DFT results

Se₆SrTa₃ in P6₃/mcm
functional: HSE06
calculated Eg: 0.00 eV